CHgY$_3$ (space group Imma); PBEsol; ρ(300 K) for 8 nm × 8 nm wire: 119.6 micro-ohm cm
KFe(SO4)2 (space group P-3); r2SCAN+U; net magnetic moment μ: 0.0 μB per atom
Mg15Bi (space group P-6m2); r2SCAN; unscreened plasma frequency: 4.68 eV; √⟨v_F²⟩: 7.14 ×10⁵ m/s; ρλ: 17.0 ×10⁻¹⁶ Ω m²; ħω_p,min: 4.65 eV; largest intraband plasma frequency: 4.74 eV; ρλ product along the best axis: 16.5 ×10⁻¹⁶ Ω m²
Ag$_2$CaO$_{12}$P$_4$ (space group P4/nbm); r2SCAN; EFG V$_{zz}$ (P): -7.82 ×10²¹ V/m²; η$_Q$(P): 0.65